crystal; symmetry; method; DOS at EF [per eV per atom]
CaMgAgZn2; Imm2, orthorhombic; r2SCAN; 0.50
SrLaGa4; P6/mmm, hexagonal; r2SCAN; 0.27
Ca2RhPt3Ge4; P-4m2, tetragonal; r2SCAN; 0.34
Mg2Sn3; Imma; r2SCAN; 0.39
Ba2Pd4As3P; P-4m2, tetragonal; r2SCAN; 0.56
BaMgAg2; R-3m, rhombohedral; r2SCAN; 0.52
Ti2NbZn; P4/mmm; r2SCAN; 0.76
Ba2CuGa3; Pmm2, orthorhombic; r2SCAN; 0.50
PaPuP2; R-3m, rhombohedral; r2SCAN; 0.68
CsAuGa2; Cmcm, orthorhombic; r2SCAN; 0.48
Y2NiPd; Pmn21; r2SCAN; 0.72
La3Rh; Pnma, orthorhombic; r2SCAN; 1.00
Y2Ge2Bi; P4/mbm, tetragonal; r2SCAN; 0.48
Y2CoNi3P4; P-4m2, tetragonal; r2SCAN; 0.20
Mg3Ni7B2; R-3m, rhombohedral; r2SCAN; 0.44
Y12Co5Te; Immm, orthorhombic; r2SCAN; 0.53